First-principles data

Task: estimate the r2SCAN meta-GGA result for rock salt CdTe (No. 225).
Answer: volume of the conventional unit cell (Z = 4) 225.3 Å³ and volume per atom 28.17 Å³

Task: estimate the PET-OMat-S (machine-learned potential) result for GdHgGa (P63/mmc).
Answer: volume of the conventional unit cell 139.3 Å³ and number of formula units Z 2

Task: estimate the PET-OMAD-S (machine-learned potential) result for cinnabar HgTe.
Answer: volume of the conventional unit cell 179.2 Å³ and number of formula units Z 3

Task: estimate the MACE-MPA-0 (machine-learned potential) result for rhombohedral Mo (No. 166).
Answer: volume of the conventional unit cell (hexagonal axes) 46.94 Å³, number of atoms in the cell 3 and volume per atom 15.65 Å³

Task: estimate the DFT (PBE) result for cubic Li8Te3O (No. 221).
Answer: volume of the conventional unit cell 224.7 Å³, number of atoms in the cell 12 and volume per atom 18.72 Å³

Q: What does r2SCAN meta-GGA give for orthorhombic AlPd6Ti5 (No. 71)?
A: The volume of the conventional unit cell (Z = 2) is 367.2 Å³ and the volume per atom is 15.30 Å³.

Q: What does PET-OMat-S (machine-learned potential) give for La2Pd3Ge (R-3m)?
A: The volume of the conventional unit cell (hexagonal axes) is 368.1 Å³ and the number of atoms in the cell is 18.

Q: What does r2SCAN meta-GGA give for orthorhombic In2Ru3W (No. 65)?
A: The volume of the conventional unit cell (Z = 2) is 190.6 Å³.